Computed values

MACE-MPA-0 (machine-learned potential) gives RbMoBr6 (space group R-3m) a volume of the unit cell (hexagonal axes, 24 atoms) of 866.6 Å³.